Computed values

* Zr$_{4}$TeS$_{7}$ (Cm): r2SCAN+D3(BJ) volume of the unit cell 582.7 Å³, number of formula units Z 2